Computed values

crystal	symmetry	method	remark	result
InGaP2	R-3m	GGA-PBE	-	unit-cell volume (hexagonal axes, 12 atoms) 234.9 Å³
LiCo$_6$Ge$_6$	P6/mmm	MACE-MPA-0 (machine-learned potential)	-	unit-cell volume (Z = 1) 169.2 Å³; volume per atom 13.02 Å³
Ti3Al5	Pmmm	r²SCAN	-	unit-cell volume (8 atoms) 126.6 Å³
Li2InGaSe4	I-4	B3LYP	-	unit-cell volume 414.7 Å³; number of formula units Z 2
Ag$_8$Ge	I4/mmm	GGA-PBEsol	-	unit-cell volume (Z = 2) 300.6 Å³
TiV4Ru5	P4/mmm	r²SCAN	-	unit-cell volume (Z = 1) 136.3 Å³
PdP2O6	Pmna	vdW-DF2	-	unit-cell volume (Z = 2) 248.4 Å³; volume per atom 13.80 Å³
BaAg$_2$GeSe$_2$Te$_2$	Fmm2	GGA-PBEsol	-	unit-cell volume (32 atoms) 909.8 Å³
Zn$_2$SSe	P3m1	PET-OMat-S (machine-learned potential)	-	unit-cell volume 350.3 Å³; number of formula units Z 4
BaN$_3$Cl	P2$_1$/m	MACE-MPA-0 (machine-learned potential)	-	unit-cell volume (10 atoms) 203.8 Å³
ZnCdSnO$_3$	P4mm	rev-vdW-DF2	-	unit-cell volume (Z = 2) 192.0 Å³
Pb2CdSeTe2	I4mm	PET-OMat-S (machine-learned potential)	-	unit-cell volume 377.3 Å³; number of formula units Z 2; volume per atom 31.44 Å³
FePdAsCl	Pmm2	rev-vdW-DF2	-	unit-cell volume 79.28 Å³; number of formula units Z 1
Nb$_2$Mn$_2$Ru$_2$AlGa	P$\bar{4}$m2	GGA-PBEsol	-	unit-cell volume 110.0 Å³; number of formula units Z 1
BST50	Fm$\bar{3}$m	SevenNet-0 (machine-learned potential)	-	unit-cell volume (40 atoms) 508.5 Å³; volume per atom 12.71 Å³
BaGeS$_2$	Pm	AM05	-	unit-cell volume (Z = 1) 102.6 Å³
gallium antimonide	Pmmn	LDA	doubtful: the cells may differ in a second way, such as a distortion that only some of them made, so their differences needn't come from the stated change	unit-cell volume 90.90 Å³; number of formula units Z 2; volume per atom 22.72 Å³
Ga3PAsSb	P3m1	MACE-MPA-0 (machine-learned potential)	-	unit-cell volume (Z = 1) 148.0 Å³; volume per atom 24.67 Å³
PbFCl-type bismuth oxybromide	-	r²SCAN+D4	-	unit-cell volume (6 atoms) 127.1 Å³
SrMn3O4	P4/mmm	MACE-MPA-0 (machine-learned potential)	-	unit-cell volume 123.2 Å³; number of atoms in the cell 8
CmRu$_2$C$_2$	Fddd	r²SCAN	-	unit-cell volume (40 atoms) 546.0 Å³
RbB2F7	C2	PBE0	-	unit-cell volume (Z = 2) 370.2 Å³
V$_3$NiB$_5$	Cmcm	r²SCAN	-	unit-cell volume 299.2 Å³; number of formula units Z 4
Au$_2$InGaSe$_4$	I$\bar{4}$	GGA-PBEsol	-	unit-cell volume 409.5 Å³; number of formula units Z 2
Hg2Zn2S3Te	P3m1	PET-OMAD-S (machine-learned potential)	-	unit-cell volume 192.2 Å³; number of formula units Z 1; volume per atom 24.03 Å³
Ti$_6$Ru$_5$Ga	Immm	r²SCAN	-	unit-cell volume (Z = 2) 350.4 Å³
manganese(II) chloride	P$\bar{3}$m1	LDA	not the ground state	unit-cell volume 61.60 Å³; number of atoms in the cell 3; volume per atom 20.53 Å³
Lu2Pd5B4	Fmmm	r²SCAN+SOC	-	unit-cell volume (Z = 4) 591.3 Å³
Sr$_2$ZrSnO$_6$	C2/m	GGA-PBE	-	unit-cell volume 277.9 Å³; number of formula units Z 2; volume per atom 13.89 Å³
wurtzite lithium bromide	-	LDA	-	unit-cell volume (Z = 2) 91.91 Å³; volume per atom 22.98 Å³
Sc$_5$P$_4$Se	Immm	r²SCAN	-	unit-cell volume 382.9 Å³; number of atoms in the cell 20
BiAsS$_3$	Pnma	r²SCAN+rVV10	-	unit-cell volume 495.8 Å³; number of formula units Z 4